First-principles data

When TiGe3N5 (P3m1) is calculated with r2SCAN, the unit cell volume is 414.0 Å³ and the number of formula units Z is 4. We ran PET-OMat-S+D3(BJ) (machine-learned potential) on monoclinic P₄Se₃S₃ (P2₁) (remark: doubtful: it relaxed to a cell whose proportions differ from the given one's by over 8%) and found that its unit cell volume is 457.5 Å³ and its number of formula units Z is 2. When hexagonal Ca₂NI (P6₃/mmc) is calculated with r2SCANh, the unit cell volume is 181.7 Å³ and the number of atoms in the cell is 8. When zincblende beryllium sulphide is calculated with optB88-vdW, the unit cell volume is 115.6 Å³, the number of atoms in the cell is 8 and the volume per atom is 14.45 Å³. We ran BLYP on AgVO2(IO3)2 (Pccn) (remark: it relaxed far from the starting structure) and found that its unit cell volume (Z = 16) is 3176 Å³. When Ag2ZnSnTe4 (I-4) is calculated with r2SCAN+rVV10, the unit cell volume (16 atoms) is 505.3 Å³ and the volume per atom is 31.58 Å³. When cubic ordered NbW₀.₅Mo₀.₅ (Fm3̄m) is calculated with LDA, the unit cell volume (16 atoms) is 257.3 Å³. We ran r2SCAN on monoclinic WSn₃O₆ (C2/c) and found that its unit cell volume is 755.2 Å³ and its number of formula units Z is 4. We ran PBEsol on wurtzite ZnTe (P63mc) and found that its unit cell volume is 112.0 Å³ and its number of atoms in the cell is 4. When rhombohedral CdCSe₃ (R3̄c) is calculated with SevenNet-l3i5 (machine-learned potential) (remark: doubtful: it relaxed to a cell whose proportions differ from the given one's by over 8%), the unit cell volume (hexagonal axes) is 744.3 Å³ and the number of formula units Z is 6. When triclinic Ba₃CuV₄P₈O₃₂ (P1) is calculated with r2SCAN+U, the unit cell volume (48 atoms) is 650.4 Å³. When cubic strontium boride (Pm3̄m) is calculated with r2SCAN, the unit cell volume (7 atoms) is 73.62 Å³. When cubic ordered Ta₀.₇₅Nb₀.₂₅C (Pm3̄m) is calculated with r2SCAN, the unit cell volume is 89.12 Å³ and the number of atoms in the cell is 8. When tetragonal LaTe₂O₅Br (I4/mmm) is calculated with r2SCAN+rVV10, the unit cell volume (36 atoms) is 550.1 Å³ and the volume per atom is 15.28 Å³. When Ba3Sc2F12 (P4/mbm) is calculated with r2SCAN, the unit cell volume (Z = 2) is 502.2 Å³. We ran vdW-DF-cx on rhombohedral InCuF₄ (R3̄m) and found that its unit cell volume (hexagonal axes, Z = 3) is 225.9 Å³. We ran r2SCAN on cubic HfRaO₃ (Pm3̄m) and found that its unit cell volume (5 atoms) is 75.05 Å³. When monoclinic PdCo₂Se₆ (C2/m) is calculated with r2SCAN+rVV10, the unit cell volume (18 atoms) is 354.6 Å³ and the volume per atom is 19.70 Å³. When tetragonal CdLi₂I₄ (I4̄2m) is calculated with PBEsol, the unit cell volume is 499.1 Å³ and the number of atoms in the cell is 14. When tetragonal Pd₅HfSc₄ (P4/mmm) is calculated with PET-OMat-S (machine-learned potential), the unit cell volume is 183.7 Å³ and the number of formula units Z is 1. When orthorhombic Ni₉Co₂ (Cmcm) is calculated with r2SCAN, the unit cell volume (44 atoms) is 467.3 Å³. When Li3AlVS4 (P21/m) is calculated with r2SCAN+rVV10, the unit cell volume (18 atoms) is 313.2 Å³. When PtNi3Pd2Si2 (Pm) is calculated with PBE, the unit cell volume is 103.6 Å³ and the number of atoms in the cell is 8. We ran r2SCAN+D3(BJ)-ATM on orthorhombic cesium tetrabromogallate (Pnma) and found that its unit cell volume (Z = 4) is 906.7 Å³.